DFT results

| Formula | Symmetry | Method | Result |
|---|---|---|---|
| titanium niobium germanide (TiNb$_2$Ge) | #131 | DFT (r2SCAN) | unit cell volume 133.8 Å³; number of formula units Z 2 |
| BaSbO$_2$Cl | #63 | DFT (PBEsol) | unit cell volume (20 atoms) 406.9 Å³ |
| intermetallic YGa$_2$ | #191 | DFT-LDA | unit cell volume (Z = 1) 58.95 Å³; volume per atom 19.65 Å³ |
| intermetallic Ba$_2$NiCd | #160 | DFT (PBEsol) | unit cell volume (hexagonal axes) 441.9 Å³; number of formula units Z 3 |
| La$_6$As$_3$PSe$_2$ | #5 | DFT (r2SCAN) | unit cell volume (Z = 2) 696.0 Å³; volume per atom 29.00 Å³ |
| AlNi | P4/mmm | revPBE | unit cell volume 24.62 Å³; number of atoms in the cell 2 |
| In$_3$AlN$_3$As | #156 | HISS | unit cell volume (8 atoms) 132.9 Å³ |
| intermetallic MnTiCu | #129 | DFT (PBEsol) | unit cell volume 76.59 Å³; number of atoms in the cell 6 |
| iron scandium oxide (Fe$_2$Sc$_2$O$_7$) | #227 | r²SCAN+U | unit cell volume 909.9 Å³; number of atoms in the cell 88 |
| titanium telluride (Ti$_5$Te$_4$) | #87 | DFT (r2SCAN) | unit cell volume (18 atoms) 390.6 Å³ |
| MoNb6Au | Amm2 | DFT (PBEsol) | unit cell volume (16 atoms) 273.7 Å³ |
| sodium thallium tantalum oxide (NaTl$_2$TaO$_4$) | #8 | hybrid DFT (HSE06) | unit cell volume (16 atoms) 314.3 Å³ |
| La$_3$CO$_2$ | #71 | DFT (r2SCAN) | unit cell volume 220.8 Å³; number of formula units Z 2 |
| yttrium gallium germanide (Y$_2$GaGe$_2$) | #71 | DFT (r2SCAN) | unit cell volume (10 atoms) 214.9 Å³; volume per atom 21.49 Å³ |
| nickel beryllium hydride (Ni$_5$Be$_3$H) | #123 | DFT (r2SCAN) | unit cell volume 74.88 Å³; number of atoms in the cell 9 |
| ThOTe | P4/nmm | DFT (r2SCAN) | unit cell volume (6 atoms) 146.4 Å³ |
| Si$_2$SnGe | #115 | rev-vdW-DF2 | unit cell volume 100.2 Å³; number of formula units Z 1 |
| zirconium nickel silicide (ZrNi$_2$Si$_2$) | #139 | MS1 | unit cell volume (10 atoms) 134.9 Å³ |
| cesium tin iodide (Cs$_4$Sn$_3$I$_{12}$) | #166 | r²SCAN+rVV10 | unit cell volume (hexagonal axes, Z = 3) 2539 Å³ |
| intermetallic Sm$_4$Mg$_3$Co$_2$ | #10 | DFT (r2SCAN) | unit cell volume 226.3 Å³; number of formula units Z 1 |
| W$_2$GeSi$_3$ | #99 | hybrid DFT (HSE06) | unit cell volume (6 atoms) 82.50 Å³ |
| Si$_4$C | #166 | MEAM (force field) | unit cell volume (hexagonal axes) 486.1 Å³; number of formula units Z 6; volume per atom 16.20 Å³ |
| Ba2MgB2O6 | R-3m | DFT (r2SCAN) | unit cell volume (hexagonal axes) 409.8 Å³; number of formula units Z 3 |
| intermetallic V$_3$W$_5$ | #229 | DFT (PBEsol) | unit cell volume (16 atoms) 234.3 Å³; volume per atom 14.65 Å³ |